Computed values

Crystal, Space group, Functional, Remark, Result
Ti4VMo3C8, R-3m, GGA-PBEsol, -, net magnetic moment 0.00 μB/formula unit
Li3Al3Se4S2, "Pna21, #33", r2SCANh, -, magnetic moment 0.00 μB/formula unit
Fe9Si3O16, C2, r2SCAN meta-GGA, -, net magnetic moment 28.0 μB per formula unit
TmZn5, "P6/mmm, #191", r2SCAN meta-GGA, 4f moments left out, total magnetic moment 0.00 μB per formula unit
K2C2O4, "Pbam, #55", r2SCAN+rVV10, -, total spin moment 0.00 μB per formula unit
Ba(N3)2, P21/m, r2SCAN+rVV10, -, total magnetic moment per formula unit 0.00 μB
BaSr4Au2O8, "I4/mmm, #139", r2SCAN meta-GGA, -, total spin moment per formula unit 0.00 μB
MgH6F8, "P-3, #147", r2SCAN+rVV10, -, net moment per formula unit 0.00 μB